LiAg3Bi4Zr2O8Se4 (space group C222) by PBEsol (remark: doubtful: the cell and its end members may not have kept one structure) -> E_mix (ref. Li2Bi2ZrO4Se2 and Ag2Bi2ZrO4Se2, both I4/mmm) -0.239 meV atom⁻¹